crystal	symmetry	system	method	result
La6Ir3Ge	P21/m	-	DFT (r2SCAN)	PDOS(E_F) of lanthanum 5d orbitals per eV per atom of La 0.66; PDOS(E_F) of lanthanum 4f orbitals per eV per atom of La 0.063; PDOS(E_F) of iridium 5d orbitals per eV per atom of Ir 0.098; PDOS(E_F) of germanium 4s orbitals per eV per atom of Ge 0.010; PDOS(E_F) of germanium 4p orbitals per eV per atom of Ge 0.31
PtSe	R-3m	-	r²SCAN+rVV10	PDOS(E_F) of platinum 5d orbitals per eV per atom of Pt 0.32; PDOS(E_F) of selenium 4p orbitals per eV per atom of Se 0.61
Rb4HgP2	R-3m	-	DFT (r2SCAN)	atomic volume 40 Å3/atom
GaAs	-	C-vacancy pair (C_As–Vac_As)	hybrid DFT (HSE06)	net magnetic moment of the defect with charge +2 0 Bohr magnetons; net magnetic moment of the defect with charge 0 0 Bohr magnetons; net magnetic moment of the defect with charge -2 0 Bohr magnetons